Computed values

1. ScZnGaO4 [No. 74]: HSE06 hybrid DFT theoretical electronic band gap 4.48 eV
2. BaAl2Te2Se2 [No. 66]: derived from diffusion Monte Carlo on cohesion (with LDA's fixed nodes) and from the RPA on formation and cohesion (on r²SCAN's orbitals) RPA underestimation of the cohesive energy 0.24 eV/atom